DFT results

Calculations on orthorhombic BiAg$_5$Mg$_6$ (Immm) with DFT (r2SCAN) yield a N(E$_F$) with SOC of 0.29 per eV per atom. Calculations on monoclinic La$_4$SiTe$_2$Se (P2/m) with r2SCAN+rVV10 yield a resistivity–mean free path product along the worst axis of 34.3 ×10⁻¹⁶ Ω m². Calculations on amorphous Ba38B31Si31 oxide with r2SCAN+rVV10 (remark: a learned potential made the glass) yield a vibrational specific heat (harmonic, T = 500 K) of 0.569 kJ/(kg K) and a vibrational specific heat (harmonic, T = 600 K) of 0.600 kJ/(kg K). With DFT (r2SCAN), we obtain for Sc6BS5 (C2/m) a 3d-projected local density of states at the Fermi level per eV per scandium atom of 0.66, a 2p-projected local density of states at the Fermi level per eV per boron atom of 0.089 and a 3p-projected local density of states at the Fermi level per eV per sulfur atom of 0.053. With r2SCAN+rVV10, we obtain for a film of hexagonal ZnO(0001)A on orthorhombic SrZnO$_2$(001) a work of separation W$_{sep}$ of 2.16 J/m², a minimum atom–atom distance between film and substrate of 1.93 Å and an interface dipole potential of 0.247 eV. Calculations on rhombohedral CuLaO$_3$ (R$\bar{3}$c) (uniaxial [0001] strain of -3%) with PBEsol+D3(BJ) yield a density of states within about 0.2 eV of the Fermi energy of 0.270 states/eV per atom. Calculations on tetragonal In$_2$Cu$_5$Mn (P4/mmm) with DFT (r2SCAN) yield a free-carrier plasma frequency of 5.48 eV, a square root of the mean-square Fermi velocity of 8.16 ×10⁵ m/s, a bulk resistivity × electron mean free path of 14.2 ×10⁻¹⁶ Ω m², a lowest free-carrier plasma energy of 3.65 eV, a max. plasma freq. of 6.19 eV and a resistivity scaling figure of merit ρλ for the best axis of 11.4 ×10⁻¹⁶ Ω m². With r2SCAN+rVV10 shifted to the HSE06 gap, we obtain for triclinic C$_{11}$H$_{12}$ClFN$_2$O$_2$ (P$\bar{1}$) a principal refractive index at 589 nm (26° from a) of 1.54, a refractive index (589 nm, 15° from c) of 1.78 and a refractive index at 589 nm for light polarized at 42° to b of 1.99. Calculations on monoclinic MnPS (P2$_1$/c) with DFT (r2SCAN) yield a bulk modulus of 111 GPa. With DFT (PBEsol), we obtain for tetragonal InCu$_2$Lu$_2$ (P4/mbm) an E$_f$ of -0.39 eV/atom. With r2SCAN+rVV10, we obtain for monoclinic C$_{11}$H$_{11}$ClO$_3$ (P2$_1$) a mean C Bader volume of 10.0 Å^3, a mean H Bader volume of 6.2 Å^3, a mean O Bader volume of 15.8 Å^3 and a mean Cl Bader volume of 28.3 Å^3. Calculations on the (112) surface of TiW7 (P4/mmm) with DFT (r2SCAN) yield a surface energy σ of 3.40 J/m².